When C2H4CdN8O2 in P-1 is calculated with r2SCAN+rVV10, the distance to the next valence band is 0.54 eV.
We ran r2SCAN on Sr2ZrTiO6 in Fm-3m and found that its distance to the next valence band is 0.00 eV.
When NaHCl2 in R-3m is calculated with r2SCAN, the distance to the next valence band is 0.00 eV.
When AlNb3(AsO4)6 in R3 is calculated with r2SCAN, the distance to the next valence band is 0.00 eV.